1. La5ZnGe2 (#140): r2SCAN magnetisation 0.035 T, spin polarisation at Fermi level -1 %
2. Ga2SSe2 (#8), (010) face, 5.6-Å-thick slab: HSE12s computed smallest direct gap 2.766 eV
3. CeRu4Sn6 (#121): r2SCAN (remark: doubtful: the gap is so narrow that the bands may be crossed or inverted) computed band gap 0.05 eV
4. Nb2Ir2GeSi (#6): r2SCAN shifted to the HSE06 gap computed onset above band gap 0.65 eV, onset of direct absorption at 10 per μm 2.22 eV, direct absorption at 589 nm 7.2 per μm, efficiency of an ideal solar cell 0.5 μm thick by direct absorption 15.2 %
5. Y2PtP (#38): PBEsol volume 20.9 Å³ per atom
6. YLuNb2O8 (#2), m/n superlattice, m = 2, n = 2: MGGAC hole mass (harmonic mean over directions) 1.799 m_e
7. Na4BaCl6 (#63): r2SCAN + SOC valence spin splitting 0.00 meV, valence spin splitting coefficient α 0.00 eV Å, conduction spin splitting 0.00 meV, conduction spin splitting coefficient α 0.00 eV Å
8. Mg6Pd5Cu (Immm): r2SCAN width of hyperbolic range 0.00 eV, mean interband ε2 from 800 to 2500 nm 13
9. AgGaMo2O8 (#15): mBJ computed excess of the least direct gap over the band gap in mBJ 0.12 eV
10. V5Mo2Ir (#139): r2SCAN states at Fermi level with spin-orbit coupling 0.47 per eV per atom
11. Cu6AuZn2 (#12): r2SCAN nearest neighbours (Cu–Cu) 2.50 Å, nearest neighbours (Cu–Zn) 2.53 Å, nearest neighbours (Cu–Au) 2.64 Å
12. T-yttrium tantalate: r2SCAN with HSE06 band edges p type limit above valence band 1.40 eV, n type limit below conduction band 1.08 eV
13. Cu4O(SeO3)3 (#2): r2SCAN+U nearest neighbours (Se–O) 1.67 Å, nearest neighbours (Cu–O) 1.92 Å
14. Zn(AsF6)F (Imma): r2SCAN mean electron mass 0.72 electron masses
15. CsAgO (#139): HSE06 electronic permittivity 3.50, refractive index 1.87, birefringence 0.156, reflectance below the gap 0.092, electronic polarisability 8.53 Å³ per formula unit
16. Dy3Se2 (#166): r2SCAN+rVV10 volume 25.8 Å³ per atom